First-principles data

At the PBE+U level, Mn<sub>2</sub>Na<sub>2</sub>KO<sub>4</sub> [No. 63] (remark: another spin order may be lower) shows a total spin moment of 7.00 μB per formula unit.

According to HSE06, FeBi<sub>2</sub>ScO<sub>6</sub> [No. 146] (remark: not the ground state) has a total spin moment of 5.0 μB per formula unit.

According to r2SCAN, AuAs<sub>2</sub> [No. 15] has a total spin moment of 0.00 μB per formula unit.

At the r2SCAN level, GaScMnS<sub>4</sub> [No. 74] shows a total spin moment of 0.00 μB per formula unit.

At the PBEsol level, Ru7Al2 [P-3m1] (remark: another spin order may be lower) shows a total spin moment of 1.55 μB per formula unit.

At the r2SCAN level, NaO<sub>8</sub> [No. 166] shows a total spin moment of 3.00 μB per formula unit.

At the r2SCAN level, Y3NiHfN5 [P21/c] shows a total spin moment of 0.00 μB per formula unit.

At the PBE level, LiF<sub>5</sub> [No. 160] shows a total spin moment of 0.00 μB per formula unit.

According to HSE06, Sr<sub>6</sub>CaSnB<sub>6</sub>O<sub>18</sub> [No. 148] has a total spin moment of 0.00 μB per formula unit.

At the r2SCAN level, cubic Laves phase Al<sub>2</sub>Lu shows a total spin moment of 0.00 μB per formula unit.

According to r2SCAN+rVV10, HgI<sub>4</sub> [No. 115] has a total spin moment of 0.00 μB per formula unit.

At the PBEsol level, NiCa<sub>3</sub>Si<sub>6</sub> [No. 164] shows a total spin moment of 0.00 μB per formula unit.

At the r2SCAN+rVV10 level, PtMnMgCuSe<sub>4</sub> [No. 160] (remark: the magnetic order is undecided) shows a total spin moment of 0.00 μB per formula unit.

According to PBEsol, Cu<sub>2</sub>NiRu [No. 123] (remark: another spin order may be lower) has a total spin moment of 1.53 μB per formula unit.

According to PBEsol, Ni<sub>2</sub>Pt [No. 71] has a total spin moment of 1.69 μB per formula unit.

According to HSE06, silver bismuth sulphide [No. 166] has a total spin moment of 0.00 μB per formula unit.

At the r2SCAN level, Al<sub>2</sub>Au<sub>2</sub>La [No. 129] shows a total spin moment of 0.00 μB per formula unit.

According to PBEsol, Co<sub>2</sub>Fe<sub>5</sub> [No. 69] (remark: another spin order may be lower) has a total spin moment of 15.54 μB per formula unit.

At the r2SCAN level, CrPd5P [P4/mmm] shows a total spin moment of 0.00 μB per formula unit.

At the r2SCAN+rVV10 level, BaLu2S4 [Amm2] shows a total spin moment of 0.00 μB per formula unit.

At the r2SCAN level, UCrSrCsO<sub>6</sub> [No. 216] shows a total spin moment of 0.00 μB per formula unit.

According to r2SCAN+rVV10, CdTl<sub>2</sub>Cl<sub>8</sub> [No. 12] has a total spin moment of 0.00 μB per formula unit.

According to r2SCAN, beta-GaInO<sub>3</sub> has a total spin moment of 0.00 μB per formula unit.

According to r2SCAN, Y4NpP5 [Immm] has a total spin moment of 0.00 μB per formula unit.